Simulation summary

| compound | symmetry | functional | remark | result |
|---|---|---|---|---|
| IrSiTe | P21/c, monoclinic | HSE06 + spin-orbit coupling | - | intrinsic σ/τ along the most conductive axis at 900 K 0.0026 ×10¹⁸ per Ω m s; undoped σ/τ along the second-best conducting axis at 900 K 0.0015 ×10¹⁸ per Ω m s; σ3/τ (undoped, 900 K) 0.0012 ×10¹⁸ per Ω m s |
| SrAuScTe3 | P21/m, monoclinic | r²SCAN + spin-orbit coupling | The undoped crystal's own electrons and holes change the coefficient by 10 μV/K or more up to 10¹⁹ per cm³ at 600 K and up to 10¹⁹ at 900 K, and the second set's often at heavier doping and lower temperature too. Those values hang on the gap, and on giving electrons and holes the same relaxation time. r2SCAN usually makes a gap too narrow. HSE06 gives these bands a gap of 0.57 eV | σ3/τ (undoped, 300 K) 0.0049 ×10¹⁸ per Ω m s; σ3/τ (undoped, 600 K) 0.12 ×10¹⁸ per Ω m s; σ3/τ (undoped, 900 K) 0.41 ×10¹⁸ per Ω m s |
| Sb2OSeS | C2/m, monoclinic | r²SCAN + spin-orbit coupling | The undoped crystal's own electrons and holes change the coefficient by 10 μV/K or more up to 10¹⁸ per cm³ at 900 K, and the second set's often at heavier doping and lower temperature too. Those values hang on the gap, and on giving electrons and holes the same relaxation time. r2SCAN usually makes a gap too narrow. HSE06 gives these bands a gap of 1.57 eV | undoped conductivity σ divided by scattering time τ at 600 K 0.00010 ×10¹⁸ per Ω m s; undoped conductivity σ divided by scattering time τ at 900 K 0.0089 ×10¹⁸ per Ω m s |
| trechmannite (AgAsS2) | - | r²SCAN + spin-orbit coupling | - | intrinsic electrical conductivity in the a direction divided by the relaxation time at 900 K 0.00053 ×10¹⁸ per Ω m s; σc/τ (undoped, 900 K) 0.00068 ×10¹⁸ per Ω m s |
| Ag2Ga2TeSe3 | C2, monoclinic | HSE06 + spin-orbit coupling | - | undoped conductivity σ divided by scattering time τ at 900 K 0.0013 ×10¹⁸ per Ω m s |
| CaIr2B2 | Fddd, orthorhombic | HSE06 + spin-orbit coupling | - | σc/τ (undoped, 300 K) 69 ×10¹⁸ per Ω m s; σc/τ (undoped, 600 K) 72 ×10¹⁸ per Ω m s; σc/τ (undoped, 900 K) 76 ×10¹⁸ per Ω m s |
| InGaTe3 | Cc | HSE06 + spin-orbit coupling | - | intrinsic σ/τ along the most conductive axis at 600 K 9.7e-05 ×10¹⁸ per Ω m s; intrinsic σ/τ along the most conductive axis at 900 K 0.0085 ×10¹⁸ per Ω m s; undoped σ/τ along the second-best conducting axis at 600 K 4.1e-05 ×10¹⁸ per Ω m s; undoped σ/τ along the second-best conducting axis at 900 K 0.0039 ×10¹⁸ per Ω m s; σ3/τ (undoped, 600 K) 2.8e-05 ×10¹⁸ per Ω m s; σ3/τ (undoped, 900 K) 0.0027 ×10¹⁸ per Ω m s |
| SrCa2SbN | P4/mmm, tetragonal | HSE06 + spin-orbit coupling | - | intrinsic electrical conductivity in the a direction divided by the relaxation time at 600 K 0.00085 ×10¹⁸ per Ω m s; intrinsic electrical conductivity in the a direction divided by the relaxation time at 900 K 0.025 ×10¹⁸ per Ω m s; σc/τ (undoped, 600 K) 0.0011 ×10¹⁸ per Ω m s; σc/τ (undoped, 900 K) 0.033 ×10¹⁸ per Ω m s |
| LaCuSn | P63/mmc | HSE06 + spin-orbit coupling | - | undoped conductivity σ divided by scattering time τ at 300 K 110 ×10¹⁸ per Ω m s; undoped conductivity σ divided by scattering time τ at 600 K 110 ×10¹⁸ per Ω m s; undoped conductivity σ divided by scattering time τ at 900 K 110 ×10¹⁸ per Ω m s |
| La3Si3Cl2 | C2/m | r²SCAN + spin-orbit coupling | The undoped crystal's own electrons and holes change the coefficient by 10 μV/K or more up to 10²¹ per cm³ at 300 K, up to 10²¹ at 600 K and up to 10²¹ at 900 K, and the second set's often at heavier doping and lower temperature too. Those values, of which some even have their sign reversed, hang on the overlap, and on giving electrons and holes the same relaxation time. r2SCAN can close a real gap. HSE06 gives these bands no gap | undoped conductivity σ divided by scattering time τ at 300 K 69 ×10¹⁸ per Ω m s; undoped conductivity σ divided by scattering time τ at 600 K 68 ×10¹⁸ per Ω m s; undoped conductivity σ divided by scattering time τ at 900 K 67 ×10¹⁸ per Ω m s |
| PtSe2 (platinum diselenide) | R-3m, rhombohedral | r²SCAN + spin-orbit coupling | The undoped crystal's own electrons and holes change the coefficient by 10 μV/K or more up to 10¹⁹ per cm³ at 600 K and up to 10²⁰ at 900 K, and the second set's often at heavier doping and lower temperature too. Those values, of which some even have their sign reversed, hang on the gap, and on giving electrons and holes the same relaxation time. r2SCAN usually makes a gap too narrow. HSE06 gives these bands a gap of 0.76 eV | intrinsic electrical conductivity in the a direction divided by the relaxation time at 300 K 0.00077 ×10¹⁸ per Ω m s; intrinsic electrical conductivity in the a direction divided by the relaxation time at 600 K 0.20 ×10¹⁸ per Ω m s; intrinsic electrical conductivity in the a direction divided by the relaxation time at 900 K 1.7 ×10¹⁸ per Ω m s; σc/τ (undoped, 300 K) 0.00097 ×10¹⁸ per Ω m s; σc/τ (undoped, 600 K) 0.21 ×10¹⁸ per Ω m s; σc/τ (undoped, 900 K) 1.6 ×10¹⁸ per Ω m s |
| InGaN2 | Pmc21, orthorhombic | r²SCAN + spin-orbit coupling | The undoped crystal's own electrons and holes change the coefficient by 10 μV/K or more up to 10¹⁸ per cm³ at 900 K, and the second set's often at heavier doping and lower temperature too. Those values hang on the gap, and on giving electrons and holes the same relaxation time. r2SCAN usually makes a gap too narrow. HSE06 gives these bands a gap of 1.60 eV | intrinsic electrical conductivity in the a direction divided by the relaxation time at 600 K 0.0014 ×10¹⁸ per Ω m s; intrinsic electrical conductivity in the a direction divided by the relaxation time at 900 K 0.039 ×10¹⁸ per Ω m s; undoped electrical conductivity over relaxation time along the b axis at 600 K 0.0012 ×10¹⁸ per Ω m s; undoped electrical conductivity over relaxation time along the b axis at 900 K 0.035 ×10¹⁸ per Ω m s; σc/τ (undoped, 600 K) 0.0012 ×10¹⁸ per Ω m s; σc/τ (undoped, 900 K) 0.037 ×10¹⁸ per Ω m s |
| α-tin tungstate | - | r²SCAN + spin-orbit coupling | The undoped crystal's own electrons and holes change the coefficient by 10 μV/K or more up to 10¹⁸ per cm³ at 900 K, and the second set's often at heavier doping and lower temperature too. Those values hang on the gap, and on giving electrons and holes the same relaxation time. r2SCAN usually makes a gap too narrow. HSE06 gives these bands a gap of 2.05 eV | undoped conductivity σ divided by scattering time τ at 900 K 0.0018 ×10¹⁸ per Ω m s |
| CaZnSn | P63mc | r²SCAN + spin-orbit coupling | The undoped crystal's own electrons and holes change the coefficient by 10 μV/K or more up to 10²⁰ per cm³ at 300 K, up to 10²⁰ at 600 K and up to 10²⁰ at 900 K, and the second set's often at heavier doping and lower temperature too. Those values, of which some even have their sign reversed, hang on the overlap, and on giving electrons and holes the same relaxation time. r2SCAN can close a real gap | undoped conductivity σ divided by scattering time τ at 300 K 54 ×10¹⁸ per Ω m s; undoped conductivity σ divided by scattering time τ at 600 K 56 ×10¹⁸ per Ω m s; undoped conductivity σ divided by scattering time τ at 900 K 60 ×10¹⁸ per Ω m s |
| SiTe2 (silicon ditelluride) | I-42d, tetragonal | HSE06 + spin-orbit coupling | - | undoped conductivity σ divided by scattering time τ at 900 K 0.0011 ×10¹⁸ per Ω m s |
| Ag3Sn2Si3P6 | I-43m, cubic | r²SCAN + spin-orbit coupling | The undoped crystal's own electrons and holes change the coefficient by 10 μV/K or more up to 10¹⁸ per cm³ at 300 K, up to 10¹⁹ at 600 K and up to 10²⁰ at 900 K, and the second set's often at heavier doping and lower temperature too. Those values, of which some even have their sign reversed, hang on the gap, and on giving electrons and holes the same relaxation time. r2SCAN usually makes a gap too narrow. HSE06 gives these bands a gap of 0.49 eV | undoped conductivity σ divided by scattering time τ at 300 K 0.012 ×10¹⁸ per Ω m s; undoped conductivity σ divided by scattering time τ at 600 K 0.73 ×10¹⁸ per Ω m s; undoped conductivity σ divided by scattering time τ at 900 K 3.2 ×10¹⁸ per Ω m s |
| stannite-type Cu2HgSiTe4 | - | r²SCAN + spin-orbit coupling | The undoped crystal's own electrons and holes change the coefficient by 10 μV/K or more up to 10¹⁸ per cm³ at 300 K, up to 10¹⁹ at 600 K and up to 10²⁰ at 900 K, and the second set's often at heavier doping and lower temperature too. Those values, of which some even have their sign reversed, hang on the gap, and on giving electrons and holes the same relaxation time. r2SCAN usually makes a gap too narrow. HSE06 gives these bands a gap of 0.65 eV | undoped conductivity σ divided by scattering time τ at 300 K 0.073 ×10¹⁸ per Ω m s; undoped conductivity σ divided by scattering time τ at 600 K 0.90 ×10¹⁸ per Ω m s; undoped conductivity σ divided by scattering time τ at 900 K 2.7 ×10¹⁸ per Ω m s |
| Ba2MgP2 | Ibam | r²SCAN + spin-orbit coupling | The undoped crystal's own electrons and holes change the coefficient by 10 μV/K or more up to 10¹⁸ per cm³ at 900 K, and the second set's often at heavier doping and lower temperature too. Those values hang on the gap, and on giving electrons and holes the same relaxation time. r2SCAN usually makes a gap too narrow. HSE06 gives these bands a gap of 1.27 eV | undoped conductivity σ divided by scattering time τ at 600 K 0.00049 ×10¹⁸ per Ω m s; undoped conductivity σ divided by scattering time τ at 900 K 0.020 ×10¹⁸ per Ω m s |
| Ta2Pt3S8 | Pbam | r²SCAN + spin-orbit coupling | The undoped crystal's own electrons and holes change the coefficient by 10 μV/K or more up to 10¹⁸ per cm³ at 600 K and up to 10¹⁹ at 900 K, and the second set's often at heavier doping and lower temperature too. Those values, of which some even have their sign reversed, hang on the gap, and on giving electrons and holes the same relaxation time. r2SCAN usually makes a gap too narrow | intrinsic electrical conductivity in the a direction divided by the relaxation time at 600 K 0.0014 ×10¹⁸ per Ω m s; intrinsic electrical conductivity in the a direction divided by the relaxation time at 900 K 0.032 ×10¹⁸ per Ω m s; undoped electrical conductivity over relaxation time along the b axis at 600 K 0.0011 ×10¹⁸ per Ω m s; undoped electrical conductivity over relaxation time along the b axis at 900 K 0.023 ×10¹⁸ per Ω m s; σc/τ (undoped, 600 K) 0.0076 ×10¹⁸ per Ω m s; σc/τ (undoped, 900 K) 0.18 ×10¹⁸ per Ω m s |
| beta-BaZn2As2 | - | HSE06 + spin-orbit coupling | - | intrinsic electrical conductivity in the a direction divided by the relaxation time at 300 K 0.0053 ×10¹⁸ per Ω m s; intrinsic electrical conductivity in the a direction divided by the relaxation time at 600 K 0.20 ×10¹⁸ per Ω m s; intrinsic electrical conductivity in the a direction divided by the relaxation time at 900 K 0.93 ×10¹⁸ per Ω m s; σc/τ (undoped, 300 K) 0.0067 ×10¹⁸ per Ω m s; σc/τ (undoped, 600 K) 0.22 ×10¹⁸ per Ω m s; σc/τ (undoped, 900 K) 0.81 ×10¹⁸ per Ω m s |
| Al2CO (aluminum monoxycarbide) | R-3m, rhombohedral | r²SCAN + spin-orbit coupling | The undoped crystal's own electrons and holes change the coefficient by 10 μV/K or more up to 10¹⁸ per cm³ at 900 K, and the second set's often at heavier doping and lower temperature too. Those values hang on the gap, and on giving electrons and holes the same relaxation time. r2SCAN usually makes a gap too narrow. HSE06 gives these bands a gap of 1.76 eV | undoped conductivity σ divided by scattering time τ at 900 K 0.0047 ×10¹⁸ per Ω m s |
| AgP3S6 | P2/c, monoclinic | r²SCAN + spin-orbit coupling | - | undoped conductivity σ divided by scattering time τ at 900 K 8.2e-05 ×10¹⁸ per Ω m s |
| PrAgSn | P63mc, hexagonal | r²SCAN + spin-orbit coupling | The undoped crystal's own electrons and holes change the coefficient by 10 μV/K or more up to 10²⁰ per cm³ at 300 K, up to 10²⁰ at 600 K and up to 10²⁰ at 900 K, and the second set's often at heavier doping and lower temperature too. Those values, of which some even have their sign reversed, hang on the overlap, and on giving electrons and holes the same relaxation time. r2SCAN can close a real gap. In the DFT code and without spin-orbit coupling, HSE06 gives these bands no gap | intrinsic electrical conductivity in the a direction divided by the relaxation time at 300 K 61 ×10¹⁸ per Ω m s; intrinsic electrical conductivity in the a direction divided by the relaxation time at 600 K 61 ×10¹⁸ per Ω m s; intrinsic electrical conductivity in the a direction divided by the relaxation time at 900 K 62 ×10¹⁸ per Ω m s; σc/τ (undoped, 300 K) 22 ×10¹⁸ per Ω m s; σc/τ (undoped, 600 K) 24 ×10¹⁸ per Ω m s; σc/τ (undoped, 900 K) 28 ×10¹⁸ per Ω m s |
| Sr3Al2Si2 | Immm, orthorhombic | r²SCAN + spin-orbit coupling | The undoped crystal's own electrons and holes change the coefficient by 10 μV/K or more up to 10²¹ per cm³ at 300 K, up to 10²¹ at 600 K and up to 10²¹ at 900 K, and the second set's often at heavier doping and lower temperature too. Those values, of which some even have their sign reversed, hang on the overlap, and on giving electrons and holes the same relaxation time. r2SCAN can close a real gap. HSE06 gives these bands no gap | σc/τ (undoped, 300 K) 11 ×10¹⁸ per Ω m s; σc/τ (undoped, 600 K) 11 ×10¹⁸ per Ω m s; σc/τ (undoped, 900 K) 11 ×10¹⁸ per Ω m s |